r2SCAN gives MgPdGa (P-6m2) a unscreened plasma energy of free electrons of 6.50 eV, a least unscreened plasma energy over polarisations of 4.93 eV, a lowest plasmon of 13.48 eV, a plasmonic quality −ε1/ε2 at 633 nm of 0.50, a sunlight absorbed by an opaque piece of 32 % and a daylight through a 10 nm film of 26 %.

r2SCAN predicts that cubic BaCu₃O₄ (Pm3̄n) has a calculated band gap of 0.0 eV.